DFT results

Within vdW-DF-C09, CsNaHgS2 in I-4m2, tetragonal is found to have a bulk modulus B_0 of 28 GPa.
BeZnGe2N4 in I-4, tetragonal (at 1.5 GPa) was studied in r2SCAN+D3(BJ)+SOC, where its volume equals 10.1 Å³/atom.
Within r²SCAN, CeNiRhAs2 in P4/nmm, tetragonal is found to have a largest spin magnetic moment in an atom-centered sphere of 0.87 μB.
Within PET-OMAD-S (machine-learned potential), LiZrPdIn in F-43m, cubic is found to have a lowest zone-centre optic mode frequency (negative when imaginary) of 152.1 cm^-1, an average κ_L at room temperature of 6.044 W/(m K) and an isotropic average of the lattice thermal conductivity tensor at room temperature in the absence of isotopic disorder of 6.232 W/(m K).
AgZnGaTe3 in Cm, monoclinic was studied in r2SCAN+rVV10 and r2SCAN, where its C11 equals 86.1 GPa, its C12 equals 29.5 GPa, its C13 equals 36.3 GPa, its C22 equals 77.3 GPa, its C23 equals 38.6 GPa and its C33 equals 78.5 GPa.
Within r2SCAN+D4, BaSr5SSe3Te2 in Cm is found to have a calculated min. direct gap of 2.330 eV.
Hole-type charge carriers in CaTiWO6 in P-31c, trigonal was studied in r2SCAN with spin–orbit coupling, where its 300 K Seebeck coefficient when doped to 1e+18 carriers per cubic centimeter equals 744 μV K⁻¹, its 300 K Seebeck coefficient when doped to 1e+19 carriers per cubic centimeter equals 545 μV K⁻¹, its 300 K Seebeck coefficient when doped to 1e+20 carriers per cubic centimeter equals 348 μV K⁻¹ and its 300 K Seebeck coefficient when doped to 1e+21 carriers per cubic centimeter equals 156 μV K⁻¹.
NbNiB3 in Cmcm was studied in r²SCAN, where its V_zz at the Nb nucleus equals 4.06 ×10²¹ V/m², its quadrupole asymmetry parameter for niobium equals 0.78, its absolute value of eQV_zz/h at the niobium nucleus equals 31.4 MHz, its highest-frequency Nb NQR line equals 4.97 MHz, its V_zz at the Ni nucleus equals -4.19 ×10²¹ V/m² and its quadrupole asymmetry parameter for nickel equals 0.63.
Within r²SCAN, Sr2IrCuC in P4/mmm, tetragonal is found to have a volume of 22.9 Å³/atom.
Ba3AlHO4 in Pnma was studied in r2SCAN with spin–orbit coupling, where its magnitude of the valence-band spin splitting equals 0.00 meV, its spin-splitting parameter α of the valence band equals 0.00 eV Å, its conduction band spin-splitting energy equals 0.00 meV and its k-linear conduction-band spin-splitting coefficient equals 0.00 eV Å.
Ga4Al2P4SbAs in Cmmm, orthorhombic was studied in GGA-PBEsol, where its D(E) averaged from about 0.4 eV below to about 0.4 eV above E_F equals 0.442 states/eV per atom.
Within r2SCAN+U+rVV10, CsRb2TiCl6 in Pmmn is found to have a magnetic moment per atom of 0.10 μB/atom.